Calculated properties

At the DFT (r2SCAN) level, Ba8AuBi5 (I-4) shows a r2SCAN λ_ep at a hole doping of 0.1 h⁺/atom of 0.59, a logarithmic average phonon frequency ω_log at 0.1 holes per atom in r2SCAN of 5.9 meV, a r2SCAN superconducting transition temperature from anisotropic theory with 0.1 holes per atom of 1.5 K and a superconducting T_c at 0.1 holes/atom (r2SCAN) of 1.4 K.